DFT results

Within r²SCAN, tetragonal TaCoRu2 (#123) is found to have a plasma frequency of 5.29 eV, a rms Fermi velocity of 4.01 ×10⁵ m/s, a resistivity times mean free path of 7.73 ×10⁻¹⁶ Ω m², a lowest plasma frequency of 5.02 eV, a highest plasma frequency of 5.79 eV and a resistivity times mean free path along best axis of 6.32 ×10⁻¹⁶ Ω m².
hexagonal close-packed zirconium (spin-orbit: if heavy) was studied in r²SCAN, where its resistivity at 300 K of a square wire 8 nm wide in r2SCAN, with any correction for spin-orbit coupling equals 53.7 μΩ cm.